DFT-r2SCAN gives hexagonal PtSc$_6$Te$_2$ (P$\bar{6}$2m) an E$_{hull}$ of 15 meV per atom, an energy of cohesion of 4.78 eV per atom, a total density of states (TDOS) at E$_F$ of 1.07 per eV per atom, a bare Sommerfeld coefficient of 22.77 mJ/(mol K²), a density ρ of 5.98 g/cm³ and a DFT+SOC formation energy of -0.953 eV per atom. DFT-r2SCAN gives Ti9Co2Ru18B8 (P4/mbm) an E$_{hull}$ of 24 meV per atom, an energy of cohesion of 6.38 eV per atom, a total density of states (TDOS) at E$_F$ of 0.34 per eV per atom, a bare Sommerfeld coefficient of 30.0 mJ/(mol K²) and a density ρ of 8.94 g/cm³. DFT-r2SCAN gives tetragonal Al$_3$AgPd$_4$La$_2$ (P$\bar{4}$m2) an E$_{hull}$ of 48 meV per atom, an energy of cohesion of 4.56 eV per atom, a total density of states (TDOS) at E$_F$ of 0.55 per eV per atom, a bare Sommerfeld coefficient of 13.0 mJ/(mol K²) and a density ρ of 7.38 g/cm³. DFT-r2SCAN gives orthorhombic GaIn$_5$Sc$_6$ (Cmmm) an E$_{hull}$ of 22 meV per atom, an energy of cohesion of 3.81 eV per atom, a total density of states (TDOS) at E$_F$ of 0.56 per eV per atom, a bare Sommerfeld coefficient of 15.7 mJ/(mol K²) and a density ρ of 5.83 g/cm³. DFT-r2SCAN predicts that Pd2VAl (P4/mmm) has an E$_{hull}$ of 43 meV per atom, an energy of cohesion of 4.70 eV per atom, a total density of states (TDOS) at E$_F$ of 0.45 per eV per atom, a bare Sommerfeld coefficient of 4.24 mJ/(mol K²) and a density ρ of 8.36 g/cm³. DFT-r2SCAN predicts that tetragonal TiZrAs (I4/mmm) has an E$_{hull}$ of 0.0 meV per atom, an energy of cohesion of 5.51 eV per atom, a total density of states (TDOS) at E$_F$ of 0.46 per eV per atom, a bare Sommerfeld coefficient of 3.27 mJ/(mol K²) and a density ρ of 6.69 g/cm³. DFT-r2SCAN predicts that rhombohedral Au$_4$PtBa$_8$ (R$\bar{3}$m) has an E$_{hull}$ of 22 meV per atom, an energy of cohesion of 3.39 eV per atom, a total density of states (TDOS) at E$_F$ of 0.58 per eV per atom, a bare Sommerfeld coefficient of 17.8 mJ/(mol K²), a density ρ of 5.99 g/cm³ and a DFT+SOC formation energy of -0.635 eV per atom. DFT-r2SCAN gives Ir2HfGa (I4/mmm) an E$_{hull}$ of 0.0 meV per atom, an energy of cohesion of 6.74 eV per atom, a total density of states (TDOS) at E$_F$ of 0.20 per eV per atom, a bare Sommerfeld coefficient of 1.92 mJ/(mol K²), a density ρ of 16.86 g/cm³ and a DFT+SOC formation energy of -0.864 eV per atom. DFT-r2SCAN gives monoclinic Sc$_6$GeTe$_3$Se$_2$ (C2/m) an E$_{hull}$ of 14 meV per atom, an energy of cohesion of 4.79 eV per atom, a total density of states (TDOS) at E$_F$ of 0.50 per eV per atom, a bare Sommerfeld coefficient of 14.2 mJ/(mol K²), a density ρ of 5.31 g/cm³ and a DFT+SOC formation energy of -1.460 eV per atom. DFT-r2SCAN gives tetragonal PtCo (I4$_1$/amd) an E$_{hull}$ of 43 meV per atom, an energy of cohesion of 5.30 eV per atom, a total density of states (TDOS) at E$_F$ of 0.70 per eV per atom, a bare Sommerfeld coefficient of 3.30 mJ/(mol K²), a density ρ of 15.78 g/cm³ and a DFT+SOC formation energy of -0.086 eV per atom. As measured, PtCo (P4/mmm) has a formation enthalpy of -26.8 kJ/mol, or -0.139 eV/atom (ordered). As measured, PtCo (phase not stated) has a density of 15.7 g/cm³ (X-ray density). DFT-r2SCAN gives YAg4Ga2 (Cmmm) an E$_{hull}$ of 65 meV per atom, an energy of cohesion of 3.31 eV per atom, a total density of states (TDOS) at E$_F$ of 0.47 per eV per atom, a bare Sommerfeld coefficient of 7.77 mJ/(mol K²) and a density ρ of 8.27 g/cm³. DFT-r2SCAN gives Sc3NbNi8 (R3m) an E$_{hull}$ of 46 meV per atom, an energy of cohesion of 5.03 eV per atom, a total density of states (TDOS) at E$_F$ of 0.83 per eV per atom, a bare Sommerfeld coefficient of 23.4 mJ/(mol K²) and a density ρ of 7.31 g/cm³. DFT-r2SCAN gives cubic Am$_4$Al$_6$PoO$_{12}$ (I$\bar{4}$3m) an E$_{hull}$ of 0.0 meV per atom, an energy of cohesion of 5.95 eV per atom, a total density of states (TDOS) at E$_F$ of 0.03 per eV per atom, a bare Sommerfeld coefficient of 1.4 mJ/(mol K²), a density ρ of 6.17 g/cm³ and a DFT+SOC formation energy of -2.997 eV per atom. r2SCAN+U predicts that monoclinic FeAg$_2$K$_3$F$_9$ (C2/m) has an E$_{hull}$ of 17 meV per atom, a total density of states (TDOS) at E$_F$ of 0.12 per eV per atom, a bare Sommerfeld coefficient of 4.3 mJ/(mol K²) and a density ρ of 3.99 g/cm³. DFT-r2SCAN gives orthorhombic Sn$_4$Ga$_2$Ba (Cmmm) an E$_{hull}$ of 136 meV per atom, an energy of cohesion of 3.16 eV per atom, a total density of states (TDOS) at E$_F$ of 0.44 per eV per atom, a bare Sommerfeld coefficient of 7.21 mJ/(mol K²), a density ρ of 6.43 g/cm³ and a DFT+SOC formation energy of -0.194 eV per atom. DFT-r2SCAN gives monoclinic BiPd (P2$_1$/c) an E$_{hull}$ of 37 meV per atom, an energy of cohesion of 3.45 eV per atom, a total density of states (TDOS) at E$_F$ of 0.44 per eV per atom, a bare Sommerfeld coefficient of 2.08 mJ/(mol K²), a density ρ of 12.23 g/cm³ and a DFT+SOC formation energy of -0.194 eV per atom. As measured, BiPd (α, P21) has a Sommerfeld coefficient of 4 mJ/(mol K²) (single crystal). As measured, BiPd (sobolevskite, P63/mmc) has a density of 11.88 g/cm³ (X-ray density). r2SCAN+rVV10 predicts that CuMnTeSe (R3m) has an E$_{hull}$ of 82 meV per atom, an energy of cohesion of 3.62 eV per atom, a total density of states (TDOS) at E$_F$ of 0.45 per eV per atom, a bare Sommerfeld coefficient of 4.28 mJ/(mol K²), a density ρ of 5.49 g/cm³ and a DFT+SOC formation energy of -0.415 eV per atom. DFT-r2SCAN predicts that hexagonal Ga$_4$LaNa (P$\bar{6}$m2) has an E$_{hull}$ of 5 meV per atom, an energy of cohesion of 3.25 eV per atom, a total density of states (TDOS) at E$_F$ of 0.04 per eV per atom, a bare Sommerfeld coefficient of 0.66 mJ/(mol K²) and a density ρ of 5.76 g/cm³. DFT-r2SCAN predicts that Ca8CuGa2 (C2/m) has an E$_{hull}$ of 42 meV per atom, an energy of cohesion of 2.60 eV per atom, a total density of states (TDOS) at E$_F$ of 0.63 per eV per atom, a bare Sommerfeld coefficient of 16.3 mJ/(mol K²) and a density ρ of 2.59 g/cm³. DFT-r2SCAN gives rhombohedral Zn$_2$Cu$_2$PdTi$_2$ (R$\bar{3}$m) an E$_{hull}$ of 82 meV per atom, an energy of cohesion of 3.71 eV per atom, a total density of states (TDOS) at E$_F$ of 0.31 per eV per atom, a bare Sommerfeld coefficient of 5.11 mJ/(mol K²) and a density ρ of 7.86 g/cm³. DFT-r2SCAN predicts that Ca2Zn4AlGe3 (P-4m2) has an E$_{hull}$ of 33 meV per atom, an energy of cohesion of 2.92 eV per atom, a total density of states (TDOS) at E$_F$ of 0.19 per eV per atom, a bare Sommerfeld coefficient of 4.5 mJ/(mol K²) and a density ρ of 5.16 g/cm³. DFT-r2SCAN predicts that LaAgSi2 (P21/m) has an E$_{hull}$ of 77 meV per atom, an energy of cohesion of 4.54 eV per atom, a total density of states (TDOS) at E$_F$ of 0.33 per eV per atom, a bare Sommerfeld coefficient of 3.08 mJ/(mol K²) and a density ρ of 6.02 g/cm³. DFT-r2SCAN gives Ra2Ge (Pnma) an E$_{hull}$ of 0.0 meV per atom, an energy of cohesion of 2.74 eV per atom, a total density of states (TDOS) at E$_F$ of 0.007 per eV per atom, a bare Sommerfeld coefficient of 0.048 mJ/(mol K²), a density ρ of 6.74 g/cm³ and a DFT+SOC formation energy of -0.479 eV per atom. DFT-r2SCAN predicts that monoclinic In$_2$PdBa$_2$ (C2/m) has an E$_{hull}$ of 41 meV per atom, an energy of cohesion of 3.20 eV per atom, a total density of states (TDOS) at E$_F$ of 0.74 per eV per atom, a bare Sommerfeld coefficient of 8.65 mJ/(mol K²) and a density ρ of 6.10 g/cm³.